PET-OMat-S (machine-learned potential) predicts that BiF6Li (R-3) has a conventional cell volume (hexagonal axes) of 361.2 Å³ and a number of formula units Z of 3.

DFT-r2SCAN gives Co4MgP2 (P4_2/mnm) a conventional cell volume (14 atoms) of 164.2 Å³.

r²SCAN+rVV10 gives Fe2Mg2Se5 (C2/m) a conventional cell volume of 415.6 Å³ and a number of atoms in the cell of 18.

DFT-r2SCAN predicts that CsF6PuRb2 (P2_1/c) has a conventional cell volume (Z = 2) of 462.6 Å³.

DFT-PBEsol gives Cd4MgSe5 (I-4) a conventional cell volume of 555.9 Å³, a number of formula units Z of 2 and a volume per atom of 27.79 Å³.

PET-OMAD-S (machine-learned potential) gives N5Ta4 (I4/m) a conventional cell volume (Z = 2) of 198.1 Å³ and a volume per atom of 11.01 Å³.

r²SCAN+rVV10 predicts that Sr3ZnSe4 (P-43m) has a conventional cell volume (8 atoms) of 284.1 Å³.

HISS gives AsGa4N2P (I-42m) a conventional cell volume (Z = 2) of 250.0 Å³ and a volume per atom of 15.62 Å³.

DFT-r2SCAN gives Ba11SrLu23AgO48 (P1) a conventional cell volume of 1252 Å³, a number of formula units Z of 1 and a volume per atom of 14.90 Å³.

DFT-PBEsol predicts that BrCl5K2Te (I4mm) has a conventional cell volume of 521.1 Å³ and a number of formula units Z of 2.

DFT-PBEsol gives Ga2GeNa2Sn (P-6m2) a conventional cell volume of 124.5 Å³, a number of formula units Z of 1 and a volume per atom of 20.75 Å³.

DFT-r2SCAN gives GeNi2Si (P2_1) a conventional cell volume (8 atoms) of 95.66 Å³ and a volume per atom of 11.96 Å³.

r²SCAN-L gives NbW (Cmmm) a conventional cell volume (Z = 2) of 67.68 Å³.

PBE0 predicts that Ba2CoF20Zr3 (P1) has a conventional cell volume (Z = 1) of 396.5 Å³.

r²SCAN+rVV10 gives NaZnBi (Pnma) a conventional cell volume of 298.7 Å³ and a number of formula units Z of 4.

r²SCAN+D3(BJ) gives CaClO (C2/m) a conventional cell volume of 230.8 Å³ and a number of formula units Z of 4.

PET-OMat-S (machine-learned potential) gives HfInPd2 (P4/mmm) a conventional cell volume (4 atoms) of 74.05 Å³.

DFT-r2SCAN gives Cr3Cu2S8Ta (R-3m) a conventional cell volume (hexagonal axes, Z = 3) of 739.2 Å³.

DFT-PBEsol gives ZnNi5 (Cmmm) a conventional cell volume of 128.4 Å³ and a number of atoms in the cell of 12.

DFT-PBEsol gives TaWCo4 (P63mc) a conventional cell volume of 142.8 Å³ and a number of formula units Z of 2.

r²SCAN+rVV10 gives Bi4PbTe7 (P-3m1) a conventional cell volume (Z = 1) of 418.1 Å³ and a volume per atom of 34.84 Å³.

MACE-MPA-0 (machine-learned potential) gives Cu2GeSe3 (Cmc2_1) a conventional cell volume (Z = 4) of 534.2 Å³ and a volume per atom of 22.26 Å³.

DFT-PBEsol predicts that AgCuNi2Pd2 (P-1) has a conventional cell volume (Z = 1) of 78.20 Å³.

r²SCAN+D3(BJ) gives AlAs2B (P-6m2) (remark: doubtful: it relaxed to a cell whose proportions differ from the given one's by over 8%) a conventional cell volume (4 atoms) of 92.04 Å³.

DFT-PBEsol gives Al3InO6 (R32) a conventional cell volume (hexagonal axes) of 570.6 Å³ and a number of formula units Z of 6.

DFT (LDA) gives SnSTe (P21/m) (remark: doubtful: it relaxed to a cell whose proportions differ from the given one's by over 8%) a conventional cell volume (6 atoms) of 157.8 Å³ and a volume per atom of 26.31 Å³.

DFT-PBEsol predicts that Au3LaSr (Cmcm) has a conventional cell volume (20 atoms) of 516.5 Å³.

DFT-PBEsol predicts that α-CTa2 (P-3m1) has a conventional cell volume (Z = 1) of 40.84 Å³.

GFN1-xTB (tight binding) gives CGe2Si2 (Imm2) a conventional cell volume (Z = 4) of 362.5 Å³.

DFT-HSE06 predicts that Cr2Mo8Ta (C2/m) has a conventional cell volume of 328.4 Å³, a number of atoms in the cell of 22 and a volume per atom of 14.93 Å³.

DFT-PBE predicts that Mg2CuZnS4 (P4mm) has a conventional cell volume (8 atoms) of 134.6 Å³ and a volume per atom of 16.83 Å³.

DFT-r2SCAN predicts that GaNi5Zn4 (P4/m) has a conventional cell volume (Z = 1) of 116.4 Å³.